First-principles data

[DFT-r2SCAN] Ca3Al3SbSi2O14 in P321, no. 150: isochoric specific heat at 298 K = 0.648 J/(g K)
[DFT-r2SCAN] TlBa2(OH)7 in C2/c, no. 15: isochoric specific heat at 298 K = 0.453 J/(g K)
[DFT-r2SCAN] AgZn2GaS4 in I-42m, no. 121: isochoric specific heat at 298 K = 0.414 J/(g K)
[DFT-r2SCAN] CuSiAsS in R3m, no. 160: isochoric specific heat at 298 K = 0.441 J/(g K)
[DFT-r2SCAN] natrotantite (Na2Ta4O11): isochoric specific heat at 298 K = 0.343 J/(g K)
[DFT-r2SCAN] M-type LuTaO4 in C2/c: isochoric specific heat at 298 K = 0.270 J/(g K)
[DFT-r2SCAN] AgBiMo2O8 in I-4: isochoric specific heat at 298 K = 0.366 J/(g K)
[r2SCAN+rVV10] GeAs2Te4 in Pnma, no. 62: isochoric specific heat at 298 K = 0.232 J/(g K)
[r2SCAN+rVV10] Ge2O3 in R-3, no. 148: isochoric specific heat at 298 K = 0.476 J/(g K)
[DFT-r2SCAN] K2PdO2 in Immm: isochoric specific heat at 298 K = 0.500 J/(g K)
[DFT-r2SCAN] CuZnF4 in C2/c: isochoric specific heat at 298 K = 0.622 J/(g K)
[DFT-r2SCAN] GaP3O9 in P21/c: isochoric specific heat at 298 K = 0.646 J/(g K)
[r2SCAN+rVV10] La3MgAlSe7 in P6_3, no. 173: isochoric specific heat at 298 K = 0.278 J/(g K)
[DFT-r2SCAN] Tl2P2S6 in Immm, no. 71: isochoric specific heat at 298 K = 0.327 J/(g K)
[r2SCAN+rVV10] CsLaS2 in R-3m, no. 166: isochoric specific heat at 298 K = 0.284 J/(g K)
[r2SCAN+rVV10] Sr2OTe in P4/nmm, no. 129: isochoric specific heat at 298 K = 0.291 J/(g K)
[DFT-r2SCAN] Ca3GeO in Pnma, no. 62: isochoric specific heat at 298 K = 0.543 J/(g K)
[r2SCAN+U] NiCoFeF6 in P4_2nm, no. 102: isochoric specific heat at 298 K = 0.664 J/(g K)
[DFT-r2SCAN] K5ThF9 in Cmc2_1, no. 36: isochoric specific heat at 298 K = 0.575 J/(g K)
[r2SCAN+rVV10] Cs2MgCl4 in Pnma, no. 62: isochoric specific heat at 298 K = 0.383 J/(g K)
[r2SCAN+U] AgNiF6 in P2_1/c, no. 14: isochoric specific heat at 298 K = 0.598 J/(g K)
[r2SCAN+U] Sr3CoTi2O9 in P-3m1, no. 164: isochoric specific heat at 298 K = 0.531 J/(g K)
[DFT-r2SCAN] SrCdB2O5 in C2/c: isochoric specific heat at 298 K = 0.489 J/(g K)
[r2SCAN+rVV10] BaSr4S5 in Immm, no. 71: isochoric specific heat at 298 K = 0.365 J/(g K)